Computed values

Compound	Space group	Case	Theory	Remark	Mean atomic volume [Å3/atom]
Ga4BAs3Sb2	Cm	-	HSEsol+SOC	-	22.3
Rb2TaCl6	Fm-3m	-	r²SCAN+SOC	-	28.4
zirconium monogermanide	Pnma	-0.75% biaxial strain in the (001) plane	r2SCAN	-	18.6
AuS	C2/m	-	r²SCAN+rVV10	-	21.6
CuGa3Cr8Se16	P-4m2	-	r2SCAN	-	21.1
Pb3Hg2S4Se	I-4m2	-	LDA	-	30.5
Mg2CoSn	P6_3/mmc	-2% uniaxial strain along [11-20]	SevenNet-0 (machine-learned potential)	-	18.1
K2(N3)Cl	P4/mbm	-	r2SCAN	-	20.1
CsAgPaAsSe2	Cmcm	-	r2SCAN	-	30.3
Sc2Ti3Ir	R-3m	-	SevenNet-0 (machine-learned potential)	doubtful: it relaxed to a cell whose proportions differ from the given one's by over 8%	18.5
Na3PuO4(O2)	P21/c	-	r2SCAN	-	13.5
Sr3Zn4Si2	C2/m	at 3 GPa	WC	-	22.0
Y4Ni2Ag5	P2/m	-	r2SCAN	-	21.1
K2CdGeSe4	I-42m	-	MACE-MPA-0 (machine-learned potential)	-	29.0
Fe14IrGe	Cmmm	-	r2SCAN	-	12.1
CsAgMnTe3	P2_1/m	-	r²SCAN+rVV10	-	31.6
LiScTiCoCu2Al3	Pm	-	HSE06	-	14.6
tantalum diarsenide	C2/m	-	CHGNet 0.3.0 (machine-learned potential)	-	18.5
NaAg5Cl8	I-4	-	r²SCAN+rVV10	-	21.3
CaNiGe	I4_1md	-	r2SCAN	-	19.6
DyYb	R-3m	-	r2SCAN	-	32.3
In4Al3P6Sb	R3m	-	vdW-DF2	-	26.9
SrAgTe2S4	I-42m	-	r2SCAN	-	24.3
La3Pd3Au2	P-62m	-	r2SCAN	-	23.6
Sc3Cu2Zn	P-3m1	-	r2SCAN	-	17.5
PbLaCoSbO6	Pc	-	r²SCAN+U	-	13.0
ScZrRhZn	P4mm	-	r2SCAN	-	17.8
NbSb	P2_13	-	r2SCAN	-	20.1
Mg3AgCu2	P4/mmm	-	PET-OMAD-S (machine-learned potential)	-	15.9
Ni2Mo3O8	P63mc	-	HSE06	-	10.8
SnGeN2	R-3m	-	PBEsol	-	13.6
Ti3V3Pt2	Pmm2	-	r2SCAN	-	14.7